DFT results

According to r²SCAN, YRh3B2 (#191) has a superconducting energy gap of 0.62 meV, a relative variation of the superconducting energy gap Δ of 95 %, a London penetration length of 53 nm, a superconducting coherence length of 110 nm, a phonon-enhanced Sommerfeld coefficient of 8.8 mJ/(K² mol of formula units) and a D(E_F) including both spins of 0.36 per eV per atom.
According to r²SCAN, BaCuIn2Sn (I4mm) has a superconducting energy gap of 0.023 meV, a London penetration length of 52 nm, a superconducting coherence length of 5000 nm, a phonon-enhanced Sommerfeld coefficient of 5.9 mJ/(K² mol of formula units), a D(E_F) including both spins of 0.36 per eV per atom and a plasma frequency of 4.5 eV.
According to PBEsol+SOC, LaAuSb2 (P4/nmm) has a superconducting energy gap of 0.084 meV, a London penetration length of 60 nm, a superconducting coherence length of 1000 nm, a phonon-enhanced Sommerfeld coefficient of 6.1 mJ/(K² mol of formula units), a D(E_F) including both spins of 0.43 per eV per atom and a plasma frequency of 4.0 eV.
At the PBEsol+SOC level, Mg4Ir7As6 (#229) shows a superconducting energy gap of 0.015 meV, a London penetration length of 100 nm, a superconducting coherence length of 3600 nm, a phonon-enhanced Sommerfeld coefficient of 13 mJ/(K² mol of formula units), a D(E_F) including both spins of 0.23 per eV per atom and a plasma frequency of 2.2 eV.